| compound | symmetry | case | theory | site-averaged isomer shift δ_IS (rel. to InSb) [mm/s] |
|---|---|---|---|---|
| Ba2RhIr3Sb4 | P-4m2 | 121Sb Mössbauer spectrum | r2SCAN | 1.51 |